DFT results

Task: estimate the r²SCAN result for the Li_Cu defect in NbRh2Cu (P4/mmm, tetragonal) (1 in every 8 substituted).
Answer: average DOS within approximately ±0.4 eV of the Fermi level 0.290 states/eV per atom

Task: estimate the r²SCAN+rVV10 result for C5H6LiN3O3 (P21/c).
Answer: mean atoms-in-molecules (AIM) charge on Li 0.91 e, mean atoms-in-molecules (AIM) charge on C 0.91 e, mean atoms-in-molecules (AIM) charge on O -1.30 e, mean atoms-in-molecules (AIM) charge on N -1.31 e and mean atoms-in-molecules (AIM) charge on H 0.40 e

Task: estimate the HSE result for BaPb15Se16 (Im-3m, cubic).
Answer: computed bandgap 0.81 eV

Task: estimate the r²SCAN+rVV10 result for NiAl(110) bonded to diamond-type C(111) (remark: this method failed its lab check).
Answer: W_sep 1.17 J/m², Wad (capped at 2γ_metal) 1.17 J/m² and wetting angle 115 °

Task: estimate the r²SCAN result for YRuCuGe2 (I-4m2).
Answer: main component Vzz of the EFG tensor at Y -1.65 ×10²¹ V/m², asymmetry parameter η of the Y EFG tensor 0.02, main component Vzz of the EFG tensor at Ru -5.11 ×10²¹ V/m², asymmetry parameter η of the Ru EFG tensor 0.02, Ru quadrupolar coupling constant CQ (absolute value) 56.8 MHz and highest nuclear quadrupole resonance frequency of ruthenium 17.0 MHz

Task: estimate the r²SCAN+U result for CaV2O(PO4)2 (Pnma, orthorhombic).
Answer: centroid of the Ca-projected phonon DOS 192 1/cm, centroid of the V-projected phonon DOS 299 1/cm, centroid of the P-projected phonon DOS 650 1/cm and centroid of the O-projected phonon DOS 507 1/cm

Q: What does r²SCAN give for Ir-193 Moessbauer spectrometry of NiIrAsO6 (P-31c, trigonal)?
A: The isomer shift (IS) at the Ir site relative to Ir metal is -0.12 mm/s.

Q: What does r²SCAN+U give for the CaSmFeO4 (100) surface (Aem2, orthorhombic)?
A: The surface energy per unit area is 1.14 J/m².